DFT results

ThCuAsO (space group P4/nmm) | DFT (r2SCAN) | plasma frequency: 0.72 eV | RMS Fermi velocity: 3.32 ×10⁵ m/s | ρ0λ product: 341 ×10⁻¹⁶ Ω m² | plasma frequency along the direction where it is lowest: 0.36 eV | Drude plasma energy (maximum over directions): 0.85 eV | product of resistivity and electron mean free path along the most favourable axis: 260 ×10⁻¹⁶ Ω m²
V3Mn (space group R-3m) | DFT (r2SCAN) | plasma frequency: 3.71 eV | RMS Fermi velocity: 2.88 ×10⁵ m/s | ρ0λ product: 12.1 ×10⁻¹⁶ Ω m² | plasma frequency along the direction where it is lowest: 3.71 eV | Drude plasma energy (maximum over directions): 3.72 eV | product of resistivity and electron mean free path along the most favourable axis: 11.5 ×10⁻¹⁶ Ω m²
Mn2FeAs2 (space group Ibam) | DFT (r2SCAN) | plasma frequency: 1.76 eV | RMS Fermi velocity: 3.09 ×10⁵ m/s | ρ0λ product: 56.0 ×10⁻¹⁶ Ω m² | plasma frequency along the direction where it is lowest: 1.45 eV | Drude plasma energy (maximum over directions): 2.18 eV | product of resistivity and electron mean free path along the most favourable axis: 46.6 ×10⁻¹⁶ Ω m²
orthorhombic Y₃Ni₂Sn₇ (space group Cmmm, #65) | DFT (r2SCAN) | plasma frequency: 3.48 eV | RMS Fermi velocity: 6.17 ×10⁵ m/s | ρ0λ product: 26.6 ×10⁻¹⁶ Ω m² | plasma frequency along the direction where it is lowest: 2.72 eV | Drude plasma energy (maximum over directions): 4.09 eV | product of resistivity and electron mean free path along the most favourable axis: 19.6 ×10⁻¹⁶ Ω m²
orthorhombic Mg₁₄ZnGa (space group Amm2, #38) | DFT (r2SCAN) | plasma frequency: 5.70 eV | RMS Fermi velocity: 8.68 ×10⁵ m/s | ρ0λ product: 13.9 ×10⁻¹⁶ Ω m² | plasma frequency along the direction where it is lowest: 5.61 eV | Drude plasma energy (maximum over directions): 5.83 eV | product of resistivity and electron mean free path along the most favourable axis: 13.2 ×10⁻¹⁶ Ω m²
zeta-CoZn₁₃ | DFT (r2SCAN) | plasma frequency: 5.02 eV | RMS Fermi velocity: 8.56 ×10⁵ m/s | ρ0λ product: 18.2 ×10⁻¹⁶ Ω m² | plasma frequency along the direction where it is lowest: 4.90 eV | Drude plasma energy (maximum over directions): 5.12 eV | product of resistivity and electron mean free path along the most favourable axis: 17.0 ×10⁻¹⁶ Ω m²
monoclinic La₂MgNi₂Al₃ (space group Cm, #8) | DFT (r2SCAN) | plasma frequency: 3.34 eV | RMS Fermi velocity: 3.30 ×10⁵ m/s | ρ0λ product: 16.0 ×10⁻¹⁶ Ω m² | plasma frequency along the direction where it is lowest: 2.59 eV | Drude plasma energy (maximum over directions): 3.76 eV | product of resistivity and electron mean free path along the most favourable axis: 12.2 ×10⁻¹⁶ Ω m²
tetragonal Mg₄Pd₅In (space group P4/mmm, #123) | DFT (r2SCAN) | plasma frequency: 6.94 eV | RMS Fermi velocity: 9.11 ×10⁵ m/s | ρ0λ product: 9.69 ×10⁻¹⁶ Ω m² | plasma frequency along the direction where it is lowest: 6.77 eV | Drude plasma energy (maximum over directions): 7.03 eV | product of resistivity and electron mean free path along the most favourable axis: 9.11 ×10⁻¹⁶ Ω m²
orthorhombic W₂NiRh (space group Pmm2, #25) | DFT (r2SCAN) | plasma frequency: 5.52 eV | RMS Fermi velocity: 5.05 ×10⁵ m/s | ρ0λ product: 8.59 ×10⁻¹⁶ Ω m² | plasma frequency along the direction where it is lowest: 4.24 eV | Drude plasma energy (maximum over directions): 6.91 eV | product of resistivity and electron mean free path along the most favourable axis: 6.04 ×10⁻¹⁶ Ω m²
monoclinic CoPtGe (space group P2₁/m, #11) | DFT (r2SCAN) | plasma frequency: 4.42 eV | RMS Fermi velocity: 4.66 ×10⁵ m/s | ρ0λ product: 15.1 ×10⁻¹⁶ Ω m² | plasma frequency along the direction where it is lowest: 3.80 eV | Drude plasma energy (maximum over directions): 5.00 eV | product of resistivity and electron mean free path along the most favourable axis: 12.7 ×10⁻¹⁶ Ω m²
LaY2Pd (space group Pnma) | DFT (r2SCAN) | plasma frequency: 1.47 eV | RMS Fermi velocity: 1.95 ×10⁵ m/s | ρ0λ product: 48.2 ×10⁻¹⁶ Ω m² | plasma frequency along the direction where it is lowest: 1.28 eV | Drude plasma energy (maximum over directions): 1.65 eV | product of resistivity and electron mean free path along the most favourable axis: 39.5 ×10⁻¹⁶ Ω m²
FePdPtAu (space group P4mm) | DFT (r2SCAN) | plasma frequency: 6.08 eV | RMS Fermi velocity: 6.73 ×10⁵ m/s | ρ0λ product: 11.0 ×10⁻¹⁶ Ω m² | plasma frequency along the direction where it is lowest: 5.98 eV | Drude plasma energy (maximum over directions): 6.13 eV | product of resistivity and electron mean free path along the most favourable axis: 10.7 ×10⁻¹⁶ Ω m²
tetragonal CaCoBN (space group P4/nmm, #129) | DFT (r2SCAN) | plasma frequency: 2.46 eV | RMS Fermi velocity: 2.89 ×10⁵ m/s | ρ0λ product: 25.1 ×10⁻¹⁶ Ω m² | plasma frequency along the direction where it is lowest: 0.36 eV | Drude plasma energy (maximum over directions): 3.00 eV | product of resistivity and electron mean free path along the most favourable axis: 16.9 ×10⁻¹⁶ Ω m²
tetragonal La₂IrPt₃Si₄ (space group P4̄m2, #115) | DFT (r2SCAN) | plasma frequency: 3.91 eV | RMS Fermi velocity: 4.27 ×10⁵ m/s | ρ0λ product: 14.9 ×10⁻¹⁶ Ω m² | plasma frequency along the direction where it is lowest: 2.29 eV | Drude plasma energy (maximum over directions): 4.50 eV | product of resistivity and electron mean free path along the most favourable axis: 11.4 ×10⁻¹⁶ Ω m²
orthorhombic Rh₆Ga₅Si (space group Immm, #71) | DFT (r2SCAN) | plasma frequency: 5.47 eV | RMS Fermi velocity: 7.00 ×10⁵ m/s | ρ0λ product: 12.3 ×10⁻¹⁶ Ω m² | plasma frequency along the direction where it is lowest: 4.65 eV | Drude plasma energy (maximum over directions): 6.82 eV | product of resistivity and electron mean free path along the most favourable axis: 7.56 ×10⁻¹⁶ Ω m²
orthorhombic Y₂ZrNiCu₂Al₃ (space group Amm2, #38) | DFT (r2SCAN) | plasma frequency: 3.28 eV | RMS Fermi velocity: 3.23 ×10⁵ m/s | ρ0λ product: 15.5 ×10⁻¹⁶ Ω m² | plasma frequency along the direction where it is lowest: 2.77 eV | Drude plasma energy (maximum over directions): 3.99 eV | product of resistivity and electron mean free path along the most favourable axis: 9.96 ×10⁻¹⁶ Ω m²